Task: estimate the r2SCAN meta-GGA result for PbW3O9 (space group P6/mmm).
Answer: unit-cell volume 181.1 Å³, number of atoms in the cell 13 and volume per atom 13.93 Å³

Task: estimate the r2SCAN meta-GGA result for Ni2Fe (space group Cmmm).
Answer: volume of the conventional unit cell 131.6 Å³ and number of atoms in the cell 12

Q: What does HSE06 hybrid DFT give for ZrPbK2Te4 (space group P2/m)?
A: The unit-cell volume (Z = 1) is 283.6 Å³.

Q: What does r2SCAN meta-GGA give for Gd2WO6 (space group P212121)?
A: The conventional cell volume (36 atoms) is 484.2 Å³.

Task: estimate the r2SCAN meta-GGA result for In5PdDy3 (space group P-62m).
Answer: unit-cell volume 220.5 Å³, number of atoms in the cell 9 and volume per atom 24.50 Å³

Task: estimate the r2SCAN meta-GGA result for Hg4RaF12 (space group Im-3m).
Answer: cell volume V (34 atoms) 682.7 Å³ and volume per atom 20.08 Å³

Task: estimate the r2SCAN meta-GGA result for In3AlAsSb3 (space group R3m).
Answer: conventional cell volume (hexagonal axes) 765.1 Å³ and number of atoms in the cell 24

Task: estimate the HSE06 hybrid DFT result for GaInTe3 (space group P21/c).
Answer: volume of the conventional unit cell 699.5 Å³ and number of formula units Z 4

Task: estimate the r²SCAN+rVV10 result for BiIn3Te3 (space group Cm).
Answer: cell volume 519.0 Å³, number of atoms in the cell 14 and volume per atom 37.07 Å³

Task: estimate the r²SCAN+rVV10 result for TaRb2Cl6 (space group I4/mmm).
Answer: cell volume 493.4 Å³ and number of formula units Z 2

Task: estimate the DFT (PBEsol) result for Al6Rh5Pt (space group Cmmm).
Answer: cell volume V 320.2 Å³, number of atoms in the cell 24 and volume per atom 13.34 Å³

Task: estimate the r2SCAN meta-GGA result for Pd4MnMo (space group P4/mmm).
Answer: unit cell volume 88.86 Å³ and number of atoms in the cell 6

Q: What does DFT (PBEsol) give for Zr2ZnAl (space group Pmmm)?
A: The cell volume (4 atoms) is 73.05 Å³ and the volume per atom is 18.26 Å³.

Task: estimate the r²SCAN+D3(BJ)-ATM result for Mg4Hg2Te3S3 (space group P1).
Answer: cell volume (12 atoms) 339.3 Å³ and volume per atom 28.27 Å³

Q: What does DFT (PBEsol) give for BaLaI5 (space group C2/c)?
A: The cell volume (Z = 4) is 1076 Å³.

Task: estimate the HSE06 hybrid DFT result for AuCuY2 (space group Fm-3m).
Answer: cell volume 357.8 Å³ and number of formula units Z 4